DFT results

At the PBEsol + SOC level, TaW (space group Cmmm) shows a Tc (μ* = 0.10) of 0.50 K and a Tc (μ* = 0.16) of 0.00 K.

At the r2SCAN meta-GGA level, fergusonite ErNbO4 shows a bulk modulus B of 161 GPa.

At the r²SCAN+rVV10 level, KBiCuCl5 (space group C2/c, #15) shows a volume per atom of 28.1 Å^3/atom.

At the r²SCAN + SOC level, Cu2HgSnTe3S (space group Cm) (remark: The undoped crystal's own electrons and holes change the coefficient by 10 μV/K or more up to 10²⁰ per cm³ at 300 K, up to 10²⁰ at 600 K and up to 10²⁰ at 900 K, and the second set's often at heavier doping and lower temperature too. Those values, of which some even have their sign reversed, hang on the overlap, and on giving electrons and holes the same relaxation time. r2SCAN can close a real gap. HSE06 gives these bands a gap of 0.25 eV) shows an undoped electrical conductivity over relaxation time along the third principal axis at 300 K of 3.8 ×10¹⁸ per Ω m s, an undoped electrical conductivity over relaxation time along the third principal axis at 600 K of 5.4 ×10¹⁸ per Ω m s and an undoped electrical conductivity over relaxation time along the third principal axis at 900 K of 8.1 ×10¹⁸ per Ω m s.

According to r²SCAN with HSE06 band edges, CaSi in contact with InAs(100) (remark: this method failed a lab check: a barrier's change between two contacts on one III–V crystal; this method failed a lab check: a barrier's change between two nitrides or other such compounds on Si or Ge) has an electron barrier height of -0.741 eV and a hole barrier height of 0.990 eV.

According to r2SCAN meta-GGA, a (103)-oriented surface of ThCr2Si2-type PrNi2As2 (outermost layer Ni, subsurface As) has a mean in-plane tensile surface stress of 1.2 N/m.

At the HSE06 hybrid DFT level, LiCoBr3 (space group Ama2, #40) shows a largest sphere-integrated Co moment magnitude of 2.60 μ_B.

According to r²SCAN+U, beta-NaVO(PO4) has a theoretical Eg of 1.75 eV.